DFT-r2SCAN predicts that hexagonal Y3NiBSe7 (space group P63, No. 173) has a total magnetic moment of 0.00 μB/formula unit.

DFT (LDA) gives rhombohedral PbZrO3 (space group R3m, No. 160) a total magnetic moment of 0.00 μB/formula unit.

DFT (LDA) gives NpMn2Si2 (space group P4/mmm) (remark: another spin order may be lower) a total magnetic moment of 3.22 μB/formula unit.

r2SCAN+U predicts that orthorhombic NiMo2O7 (space group P21212, No. 18) has a total magnetic moment of 0.00 μB/formula unit.